DFT results

| formula | symmetry | method | result |
|---|---|---|---|
| Pb4Te3Se | Pm-3m | r2SCAN+rVV10 | unit cell volume 263.8 Å³; number of formula units Z 1; volume per atom 32.97 Å³ |
| PdCu5Sb3 | Pmmn | DFT (LDA) | unit cell volume 281.2 Å³; number of atoms in the cell 18 |
| KAgGe2H6 | Pm | DFT-r2SCAN | volume of the unit cell (10 atoms) 176.3 Å³ |
| La3SnN | Pm-3m | DFT-r2SCAN | unit-cell volume 133.5 Å³; number of formula units Z 1 |
| Ni6PGaSn | P-6 | DFT-PBEsol | unit-cell volume (Z = 1) 108.9 Å³ |
| CaLa2Zn4Si4 | Immm | DFT-r2SCAN | unit cell volume (Z = 2) 444.8 Å³ |
| BaAl4Se7 | Pc | r2SCAN+rVV10 | volume of the conventional unit cell 628.3 Å³; number of atoms in the cell 24 |
| CdBiSeS | R3m | mBEEF | unit cell volume (hexagonal axes, Z = 3) 301.9 Å³ |